Simulation summary

* NaLa(CN2)2 [I422]: r²SCAN+U, at the ground state's structure estimated EC − E_5d(Ce³⁺) 0.39 eV
* Cs2NaYH6 [Fm-3m, cubic]: r²SCAN+U, at the ground state's structure estimated EC − E_5d(Ce³⁺) 0.94 eV